{"formula": "K4Pu3TiSe8", "sg": "R-3m", "xc": "r2SCAN+rVV10", "Pu spin moment magnitude (with SOC) [μB]": 4.63, "Ti spin moment magnitude (with SOC) [μB]": 0.99, "total spin magnetic moment with spin-orbit coupling [μB per formula unit]": 15.56}
{"formula": "K3 S1 Te2", "sg": "P6̄2m", "xc": "r2SCAN+rVV10", "3p orbital population per K atom (occupied states)": 6.0, "centre of gravity of the occupied K 3p states with respect to the top of the valence band [eV]": -13.97, "5s orbital population per Te atom (occupied states)": 1.8, "centre of gravity of the occupied Te 5s states with respect to the top of the valence band [eV]": -10.29, "5p orbital population per Te atom (occupied states)": 4.8, "centre of gravity of the occupied Te 5p states with respect to the top of the valence band [eV]": -1.67}
{"formula": "La1 Pt4 Zn1", "sg": "F4̄3m", "xc": "r2SCAN", "softest optical mode frequency at q = 0 (negative if unstable) [cm-1]": 33.20}
{"formula": "Ca1 O4 Rh2", "sg": "Pnma", "xc": "r2SCAN", "calculated minimum direct energy gap [eV]": 1.22}
{"formula": "Ge3 Mn1 Te4", "sg": "R3̄m", "xc": "HSE12", "maximum local spin moment [μB]": 4.527}
{"formula": "Br6 Cs2 Mo1 Tl1", "sg": "Fm3̄m", "xc": "r2SCAN+U+rVV10", "main component Vzz of the EFG tensor at Cs [×10²¹ V/m²]": 0.00, "main component Vzz of the EFG tensor at Tl [×10²¹ V/m²]": -0.052, "asymmetry parameter of the electric field gradient at Tl": 0.00, "main component Vzz of the EFG tensor at Mo [×10²¹ V/m²]": 0.031, "asymmetry parameter of the electric field gradient at Mo": 0.00, "absolute value of the nuclear quadrupole coupling constant of molybdenum [MHz]": 0.017}
{"formula": "ordered SnSe₀.₅S₀.₅", "sg": "Pmc2₁", "case": "119Sn Mössbauer parameters", "xc": "r2SCAN+rVV10", "mean IS (vs. CaSnO₃ or SnO₂) [mm/s]": 3.28}
{"formula": "Cu1 Mn1 Si2 Y1", "sg": "I4̄m2", "xc": "r2SCAN", "mean atomic spin moment of manganese including its induced spin density [μB]": 3.53}
{"formula": "Cs2 Pd3 Se4", "sg": "Fmmm", "case": "(001) surface", "xc": "r2SCAN+rVV10", "surface energy σ [J m⁻²]": 0.2}
{"formula": "B2 La1 Mg1 Ni8", "sg": "P6/mmm", "xc": "r2SCAN", "remark": "metallic, and in good metals electrons carry most of the heat", "Pugh ratio (K/G)": 2.21, "longitudinal wave velocity [km s⁻¹]": 5.89, "transverse elastic wave velocity vt [km s⁻¹]": 3.13, "mean acoustic wave velocity [km s⁻¹]": 3.50, "Debye temperature (ΘD) [K]": 454, "minimum lattice thermal conductivity [W/(m·K)]": 1.3}
{"formula": "Au2 Rh1 Ta1", "sg": "Pmma", "xc": "r2SCAN", "main component Vzz of the EFG tensor at Ta [×10²¹ V/m²]": -1.98, "absolute value of the nuclear quadrupole coupling constant of tantalum [MHz]": 152, "highest-frequency Ta NQR line [MHz]": 31.2, "main component Vzz of the EFG tensor at Rh [×10²¹ V/m²]": -8.36, "asymmetry parameter of the electric field gradient at Rh": 0.97}
{"formula": "Au1 La4 Te3", "sg": "Pm3̄m", "case": "temperature: 300", "xc": "HSE06", "HSE06-BTE ratio of four-phonon to total scattering for heat-conducting modes at T = 300 K [%]": 26.7, "phonon MFP at 50% of cumulative κL at 300 K from the HSE06 Boltzmann transport equation [nm]": 22.4}
{"formula": "Au2 In3 La2", "sg": "C2/m", "xc": "r2SCAN", "free-carrier plasma energy without interband screening [eV]": 3.69, "minimum unscreened plasma energy over polarizations [eV]": 3.42, "ħω of the lowest plasmon [eV]": 11.79, "−ε′/ε″ (633 nm)": 0.30, "solar absorptance αs (opaque) [%]": 39, "visible transmittance T_vis at a film thickness of 10 nm [%]": 27}
{"formula": "Na3AcSb2Se6", "sg": "C2/m", "xc": "HSE06", "calculated minimum direct energy gap [eV]": 2.39, "calculated SOC-corrected band gap [eV]": 2.06, "calculated minimum vertical band gap in the presence of SOC [eV]": 2.29}
{"formula": "melt-quenched amorphous Al₂₅Hf₁₂.₅O₆₂.₅", "case": "Be replacing Al", "xc": "HSE06", "remark": "this method failed its lab check; a learned potential made the glass", "standard deviation of the (0/-1) charge transition level above the VBM across sites [eV]": 0.31}
{"formula": "C₁₄H₈CuF₄N₄O₄", "sg": "P1̄", "xc": "r2SCAN+rVV10", "stiffness matrix element C24 [GPa]": -1.4, "stiffness matrix element C25 [GPa]": 0.0, "stiffness matrix element C26 [GPa]": 14.6, "stiffness matrix element C34 [GPa]": -12.2, "stiffness matrix element C35 [GPa]": 4.0, "stiffness matrix element C36 [GPa]": -7.2}
{"formula": "I4/mcm KN₃(112) covered by Cmcm BaPd(010)", "xc": "r2SCAN+rVV10 with HSE06 band edges", "remark": "this method failed a lab check: a barrier's change between two metals on one substrate", "Schottky barrier height for electrons [eV]": 1.11, "Schottky barrier height for holes [eV]": 4.41}
{"formula": "Cs2 O12 Pa3 Re1", "sg": "R3̄m", "xc": "r2SCAN", "5p orbital population per Cs atom (occupied states)": 6.0, "centre of gravity of the occupied Cs 5p states with respect to the top of the valence band [eV]": -6.98, "6d orbital population per Pa atom (occupied states)": 1.6, "centre of gravity of the occupied Pa 6d states with respect to the top of the valence band [eV]": -2.85, "5f orbital population per Pa atom (occupied states)": 1.5, "centre of gravity of the occupied Pa 5f states with respect to the top of the valence band [eV]": -1.65}
{"formula": "CO₂ (carbon dioxide)", "sg": "Pnma", "case": "P = 4 GPa", "xc": "HSE06+D3", "remark": "doubtful: two programs disagree under rVV10", "softest optical mode frequency at q = 0 (negative if unstable) [cm-1]": 66.58}
{"formula": "WRu3", "sg": "P63/mmc", "case": "dilute Ag solute", "xc": "r2SCAN", "dilute heat of solution of Ag [eV]": 1.29, "E_sol(Ag) at the solubility limit [eV]": 1.29, "change in crystal volume on incorporating a single silver impurity [Å^3]": 2.5}
{"formula": "Ge2 P3 Sb1 Zn2", "sg": "C2", "case": "uniaxial [010] strain of -2.4%", "xc": "HSE06", "softest optical mode frequency at q = 0 (negative if unstable) [cm-1]": 81.26}
{"formula": "Ag1 La1 Sc1", "sg": "P4/nmm", "xc": "r2SCAN", "density of states at the Fermi energy [per eV per atom]": 0.94}
{"formula": "Mg2 S6 Tl2 U1", "sg": "C2/m", "xc": "r2SCAN+rVV10", "energy above hull (E_hull) [meV per atom]": 46, "cohesive energy [eV atom⁻¹]": 4.19, "ρ_calc [g cm⁻³]": 5.42, "formation energy E_f calculated with spin–orbit coupling (SOC) [eV atom⁻¹]": -1.199}
{"formula": "Ca2 Ga3 Ge1 Rh4", "sg": "P4̄m2", "xc": "r2SCAN", "interband ε2 at 0.5 eV": 95, "interband ε2 at 0.75 eV": 49, "interband ε2 at 1 eV": 30, "interband ε2 at 1.25 eV": 28, "interband ε2 at 1.5 eV": 25, "interband ε2 at 2 eV": 19}
{"formula": "Cu1 Ni3", "sg": "Pmmn", "xc": "r2SCAN", "unscreened plasma frequency [eV]": 5.60, "square root of the mean-square Fermi velocity [×10⁵ m/s]": 3.88, "ρ0λ product [×10⁻¹⁶ Ω m²]": 8.45, "minimum unscreened plasma frequency [eV]": 5.43, "maximum plasma frequency [eV]": 5.88, "product of bulk resistivity and mean free path (ρ0λ) along the optimal axis [×10⁻¹⁶ Ω m²]": 7.59}
{"formula": "Pd2HfAl", "sg": "P63/mmc", "xc": "r2SCAN", "bulk modulus [GPa]": 166}
{"formula": "C2 Ga2 Ta3 Ti1", "sg": "P3m1", "xc": "r2SCAN", "σ_abs/V for a small spherical nanoparticle in water at λ = 400–700 nm [μm²/μm³]": 12, "σ_abs/V for a small spherical nanoparticle in water at λ = 700–1350 nm [μm²/μm³]": 5.3}
{"formula": "Ca2 Si1 Zn3", "sg": "Fmmm", "case": "(111) surface, ZnSi-terminated, with 2 Ca beneath", "xc": "r2SCAN", "work function φ [eV]": 3.6}
{"formula": "bulk Janus 2H-molybdenum sulfide selenide", "case": "Re replacing Mo", "xc": "r2SCAN+rVV10 with HSE06 band edges", "emission FWHM at 300 K for hole capture in charge state 0 [eV]": 0.23}
{"formula": "PdTa2Te6", "sg": "C2/m", "case": "neutral Ta vacancy, 27-atom cell, from the pure elements", "xc": "r2SCAN+SOC", "remark": "doubtful: it includes the strain energy of another functional's geometry", "defect formation enthalpy ΔHf [eV]": 3.0}
{"formula": "Mo2 S1 Se2 Te1", "sg": "P3m1", "xc": "rev-vdW-DF2", "average DOS within approximately ±0.2 eV of the Fermi level [states/eV per atom]": 0.428}
{"formula": "SrPd4CuIn2", "sg": "R-3m", "xc": "r2SCAN", "reflectance (λ = 450 nm) [%]": 48, "reflectance (λ = 550 nm) [%]": 56, "reflectance (λ = 633 nm) [%]": 64, "reflectance (λ = 650 nm) [%]": 65}